Calculated properties

compound  symmetry  functional  permittivity at 633 nm (ε1)  permittivity at 633 nm (ε2)
TiWFe4  No. 216  DFT (r2SCAN)  2.4  34
La4AgIn3  P4/mmm  DFT (r2SCAN)  -3.8  24
Ba2MgGa4Sn3  No. 115  DFT (r2SCAN)  -0.24  23
La3Pd4Al7  C2/m  DFT (r2SCAN)  -8.1  20
BaLaMg2  Pmm2  DFT (r2SCAN)  -6.1  15
YAg2  No. 139  DFT (r2SCAN)  3.2  18
YAu3Al  No. 11  DFT (r2SCAN)  -9.2  20
Zr5Si2Sb2  No. 64  DFT (r2SCAN)  3.6  14
BaAl2Sb2  No. 166  r²SCAN+rVV10  16  7.6
LiSrMgAu2  No. 119  DFT (r2SCAN)  -12  14
Ta6Si5  No. 72  DFT (r2SCAN)  2.6  19
CaNiSi2  No. 63  DFT (r2SCAN)  -0.55  9.9
V3Ru  No. 63  DFT (r2SCAN)  -2.3  36
Sr2CaSiO  No. 123  DFT (r2SCAN)  9.0  8.3
Hf2ZrBi  No. 11  DFT (r2SCAN)  2.8  18
Y4Au9Al13  No. 187  DFT (r2SCAN)  -2.4  14
Ba6Ir2Au  P-31m  DFT (r2SCAN)  -0.14  9.3
Ba4IrGa3  No. 25  DFT (r2SCAN)  1.7  14
MgCo6Ge6  No. 191  DFT (r2SCAN)  3.7  14
CaAu2In4  No. 65  DFT (r2SCAN)  -25  25
YbCd  Pm-3m  DFT (r2SCAN)  -4.0  8.8
Y6ZnAl5  No. 65  DFT (r2SCAN)  -1.3  31
Sr3Mg9Ag2  No. 71  DFT (r2SCAN)  -13  8.2
Pt3Te2  No. 15  DFT (r2SCAN)  -2.3  23
Mg3Ag4In  No. 123  DFT (r2SCAN)  -6.1  28
Zr2Se  No. 58  DFT (r2SCAN)  1.7  21
Y3In2Al2  No. 12  DFT (r2SCAN)  -0.31  16
SrLaPtAu  No. 38  DFT (r2SCAN)  1.6  7.4
CaLa3Au4  I4/mmm  DFT (r2SCAN)  -8.4  15
Ti3NbGa2  No. 123  DFT (r2SCAN)  0.81  28
DyHg2  No. 191  DFT (r2SCAN)  -3.4  19
ordered BaMg0.5Zn0.5Sb2  No. 119  r²SCAN+rVV10  6.7  3.9